Computed values

Formula; Space group; System; Theory; Strain energy per atom [meV atom⁻¹]; Average in-plane normal stress (+ tensile, − compressive) [GPa]
Cd₂Mg₃S₂Te₃; R3m; (0001) plane strained biaxially by +2%, remaining dimensions unchanged; rSCAN; 6.851; 1.867